1. SrCuZn2 [R3m]: r2SCAN distance to the convex hull 0.0 meV atom⁻¹, cohesive energy 2.37 eV per atom, density of states at the Fermi level 0.42 per eV per atom, bare Sommerfeld coefficient 4.00 mJ/(mol K²), mass density 5.41 g/cm³
2. La2PtCu3Sn4 [P-4m2]: r2SCAN distance to the convex hull 32 meV atom⁻¹, cohesive energy 4.43 eV per atom, density of states at the Fermi level 0.41 per eV per atom, bare Sommerfeld coefficient 9.6 mJ/(mol K²), mass density 8.65 g/cm³, formation energy with SOC -0.597 eV per atom
3. Ba4Au3 [C2/m]: r2SCAN distance to the convex hull 23 meV atom⁻¹, cohesive energy 3.30 eV per atom, density of states at the Fermi level 0.66 per eV per atom, bare Sommerfeld coefficient 10.85 mJ/(mol K²), mass density 6.38 g/cm³, formation energy with SOC -0.660 eV per atom
4. MgLa3Mn [Pm-3m]: PBEsol+DMFT electronic specific-heat coefficient γ 16.500 mJ/(mol K²)
5. Ti4Fe2As3, (010)-oriented slab, t_film ≈ 11 Å, surface ∥ parent {10-10}_hex, Hf replacing the outermost Ti: PBEsol+DMFT electronic specific-heat coefficient γ 46.863 mJ/(mol K²)
6. Y2MnPt3Si4 [P-4m2]: PBEsol+DMFT electronic specific-heat coefficient γ 18.68 mJ/(mol K²)
7. Sr2ZnScO5 [Cmc2_1]: r2SCAN phonon entropy at 50 K 14.4 J/(mol K), phonon entropy at 100 K 55.8 J/(mol K), phonon entropy at 200 K 144.0 J/(mol K), phonon entropy at 298 K 215.1 J/(mol K), phonon entropy at 600 K 359.1 J/(mol K), phonon entropy at 1000 K 470.7 J/(mol K)
8. TaCo2Ni [I-4m2], +4.5% [100]/[001] shear strain: PBEsol+DMFT electronic specific-heat coefficient γ 36.676 mJ/(mol K²)